First-principles data

millerite (nickel(II) sulfide) (space group R3m) | CHGNet 0.3.0 (machine-learned potential) | volume of the conventional unit cell (hexagonal axes, 18 atoms): 248.6 Å³
CdHgZn2SeS3 (space group Pm) | DFT (LDA) | volume of the conventional unit cell: 177.7 Å³ | number of formula units Z: 1
BaPdPtSn (space group R3m) | DFT (r2SCAN) | volume of the conventional unit cell (hexagonal axes, 12 atoms): 310.7 Å³ | volume per atom: 25.89 Å³
ScBO2Se (space group Cmc21) | r2SCAN+rVV10 | volume of the conventional unit cell (20 atoms): 333.0 Å³ | volume per atom: 16.65 Å³
NaHgSbS4 (space group I-4) | r2SCAN+SOC | volume of the conventional unit cell: 410.6 Å³ | number of atoms in the cell: 14
Ag3TaTe4 (space group P-43m) | r2SCAN+rVV10 | volume of the conventional unit cell (8 atoms): 257.3 Å³
LaCuTe2 (space group Pnma) | DFT (r2SCAN) | volume of the conventional unit cell (16 atoms): 510.4 Å³ | volume per atom: 31.90 Å³
wurtzite beryllium oxide | DFT (r2SCAN) | volume of the conventional unit cell (Z = 2): 27.52 Å³
TiSnSi2O8 (space group Imm2) | rigid-ion Morse (force field) | volume of the conventional unit cell (Z = 2): 235.5 Å³
Rb3Ir4Te8 (space group P2/m) | DFT (r2SCAN) | volume of the conventional unit cell (15 atoms): 466.5 Å³
KMnPSe5 (space group C2/m) | r2SCAN+rVV10 | volume of the conventional unit cell (Z = 4): 856.6 Å³
Cs2Au2I3Br3 (space group Fmm2) | DFT-PBE | volume of the conventional unit cell: 1644 Å³ | number of formula units Z: 4
Sc2Ge2Se5 (space group P-3m1) | rev-vdW-DF2 | volume of the conventional unit cell (9 atoms): 211.3 Å³
ZnInF6 (space group R-3) | SevenNet-0 (machine-learned potential) | volume of the conventional unit cell (hexagonal axes): 368.9 Å³ | number of formula units Z: 3
AlVO4 (aluminum vanadate) (space group Cmm2) | DFT (r2SCAN) | volume of the conventional unit cell (12 atoms): 112.8 Å³
SiAsS (space group Pnna) | vdW-DF3-opt2 | volume of the conventional unit cell: 547.7 Å³ | number of formula units Z: 8
Hf5Tc2Ni3Sb5 (space group C2) | DFT (r2SCAN) | volume of the conventional unit cell: 592.5 Å³ | number of atoms in the cell: 30 | volume per atom: 19.75 Å³
HfAu (space group P4/nmm) | revPBE | volume of the conventional unit cell: 80.00 Å³ | number of formula units Z: 2
LaPtCuIn2 (space group P4/nmm) | DFT-PBEsol | volume of the conventional unit cell (Z = 2): 216.8 Å³
MgPb3O4 (space group I4mm) | rev-vdW-DF2 | volume of the conventional unit cell (16 atoms): 311.6 Å³
stishovite (SiO2) (space group P42/mnm) | SevenNet-0 (machine-learned potential) | volume of the conventional unit cell: 48.21 Å³ | number of formula units Z: 2 | volume per atom: 8.034 Å³
PdSe (palladium(II) selenide) (space group P4_2/m) | DFT (r2SCAN) | volume of the conventional unit cell (Z = 8): 320.8 Å³
LaAlO3 (lanthanum aluminate) (space group P3m1) | SevenNet-l3i5 (machine-learned potential) | volume of the conventional unit cell: 68.91 Å³ | number of formula units Z: 1 | volume per atom: 13.78 Å³
PbGeSTe (space group R3m) | revTPSS | volume of the conventional unit cell (hexagonal axes, Z = 3): 319.6 Å³ | volume per atom: 26.64 Å³